First-principles data

compound & symmetry & theory & result \\
\hline
Tl2CrCl6 & Fm-3m & r2SCAN+U+rVV10 & volume of the conventional unit cell 858.2 Å³; number of atoms in the cell 36 \\
3C-SiC & - & vdW-DF-cx & unit-cell volume (Z = 4) 84.59 Å³ \\
FeMn$_2$LiO$_4$ & I$\bar{4}$2m & r2SCAN meta-GGA & cell volume 189.1 Å³; number of atoms in the cell 16 \\
ScS & P63/mmc & r2SCAN meta-GGA & volume of the unit cell (4 atoms) 72.05 Å³ \\
GaPt$_2$Mg & I4/mmm & HSE06 hybrid DFT & unit cell volume (8 atoms) 119.4 Å³ \\
InSc$_4$N$_5$ & R$\bar{3}$m & SevenNet-0 (machine-learned potential) & volume of the unit cell (hexagonal axes) 351.8 Å³; number of formula units Z 3 \\
CoMnTi & Imma & r2SCAN meta-GGA & cell volume V (Z = 4) 162.4 Å³ \\
Ni$_3$Mg$_5$Si$_4$ & Pm & DFT-LDA & conventional cell volume 176.4 Å³; number of atoms in the cell 12 \\